DFT results

We ran PBEsol+U on hexagonal delafossite YCuO2 (under uniaxial strain of -0.8% in the [0001] direction) and found that its mean atomic volume is 15 A^3/atom.

We ran r2SCAN on Ag2 Au1 Pd9 (#123) and found that its mean Bader effective charge Q_B of Pd is -0.02 e, its mean Bader effective charge Q_B of Ag is 0.16 e and its mean Bader effective charge Q_B of Au is -0.15 e.

We ran r2SCAN on MoFe2Pt3 (P4/mmm) and found that its nearest-neighbour bond length d(Fe–Pt) is 2.68 Å and its shortest Mo–Mo distance is 2.73 Å.

When H7 N2 O12 P3 Zn4 (#2) is calculated with r2SCAN, the E_f is -1.6 eV/atom.

We ran r2SCAN on Al1 La2 Zn1 (#123) and found that its incompressibility is 48 GPa.

When Mg_Sc in Ba3 O9 Sc4 (#166) (Wyckoff position 6c at (0, 0, 0.28)) is calculated with HSE06, the (0/+) defect level above the top of the valence band is 0.49 eV, the (0/+) defect level below the bottom of the conduction band is 4.46 eV, the (-/0) defect level above the top of the valence band is 0.51 eV and the (-/0) defect level below the bottom of the conduction band is 4.44 eV.

We ran PBEsol on Ni1 Ru1 W2 (#123) and found that its minimum optical phonon frequency ω_min at the Γ point (imaginary modes negative) is 111.7 cm^-1, its ρ_ab (phonon-limited, 300 K) is 13.12 μΩ·cm, its 300 K lattice-scattering resistivity along c is 14.02 μΩ·cm, its total EPC strength λ is 0.423 and its mean free path of electrons at 300 K is 7.728 nm.

We ran r2SCAN+rVV10 on Eu1 Gd1 Se2 (#166) and found that its unscreened Drude plasma frequency ħω_p is 4.05 eV, its minimum principal-axis bare plasma energy ħω_p,min is 3.35 eV, its lowest-energy plasmon is 11.94 eV, its quasi-static Q_LSPR (−ε_1/ε_2) at 633 nm is 0.29, its α_s (opaque sample) is 58 % and its luminous transmittance of a 10 nm thick film is 76 %.